Calculated properties

r²SCAN predicts that Cr3AlB4 [Pmmm] (remark: metallic, and in good metals electrons carry most of the heat) has a ratio of bulk to shear moduli (K/G) of 1.15, a longitudinal elastic wave velocity (vl) of 9.46 km s⁻¹, a transverse wave speed cT of 6.00 km s⁻¹, a Debye sound velocity vD of 6.60 km s⁻¹, a Debye temperature of 955 K and a κL,min of 2.8 W/mK.
r²SCAN predicts that rhombohedral InPF6 [R-3m] has a ratio of bulk to shear moduli (K/G) of 2.74, a longitudinal elastic wave velocity (vl) of 2.69 km s⁻¹, a transverse wave speed cT of 1.33 km s⁻¹, a Debye sound velocity vD of 1.50 km s⁻¹, a Debye temperature of 181 K and a κL,min of 0.49 W/mK.
r²SCAN gives Nd2Cu2O5 [Pbam] a ratio of bulk to shear moduli (K/G) of 2.35, a longitudinal elastic wave velocity (vl) of 5.46 km s⁻¹, a transverse wave speed cT of 2.85 km s⁻¹, a Debye sound velocity vD of 3.19 km s⁻¹, a Debye temperature of 415 K and a κL,min of 1.2 W/mK.
r²SCAN predicts that orthorhombic ScZr2Au3 [Cmmm] (remark: metallic, and in good metals electrons carry most of the heat) has a ratio of bulk to shear moduli (K/G) of 4.14, a longitudinal elastic wave velocity (vl) of 3.89 km s⁻¹, a transverse wave speed cT of 1.66 km s⁻¹, a Debye sound velocity vD of 1.88 km s⁻¹, a Debye temperature of 206 K and a κL,min of 0.55 W/mK.
r²SCAN predicts that delafossite LuAgO2 [R-3m] has a ratio of bulk to shear moduli (K/G) of 3.66, a longitudinal elastic wave velocity (vl) of 4.48 km s⁻¹, a transverse wave speed cT of 2.00 km s⁻¹, a Debye sound velocity vD of 2.26 km s⁻¹, a Debye temperature of 269 K and a κL,min of 0.76 W/mK.
r2SCAN+rVV10 gives monoclinic BaPt2SnBi [P2_1/m] (remark: metallic, and in good metals electrons carry most of the heat) a ratio of bulk to shear moduli (K/G) of 3.73, a longitudinal elastic wave velocity (vl) of 3.28 km s⁻¹, a transverse wave speed cT of 1.46 km s⁻¹, a Debye sound velocity vD of 1.64 km s⁻¹, a Debye temperature of 168 K and a κL,min of 0.40 W/mK.
r2SCAN+rVV10 gives monoclinic NaBaSbS3 [P2_1/c] a ratio of bulk to shear moduli (K/G) of 1.92, a longitudinal elastic wave velocity (vl) of 3.86 km s⁻¹, a transverse wave speed cT of 2.14 km s⁻¹, a Debye sound velocity vD of 2.38 km s⁻¹, a Debye temperature of 237 K and a κL,min of 0.50 W/mK.
r²SCAN gives orthorhombic Sc2Mg5Al [Amm2] (remark: metallic, and in good metals electrons carry most of the heat) a ratio of bulk to shear moduli (K/G) of 1.84, a longitudinal elastic wave velocity (vl) of 6.24 km s⁻¹, a transverse wave speed cT of 3.51 km s⁻¹, a Debye sound velocity vD of 3.90 km s⁻¹, a Debye temperature of 417 K and a κL,min of 0.95 W/mK.